DFT results

formula & symmetry & functional & conventional cell volume [Å³] & number of formula units Z \\
\hline
Hf$_2$ZrTiN$_4$ & Cmmm & GGA-PBEsol & 175.6 & 2 \\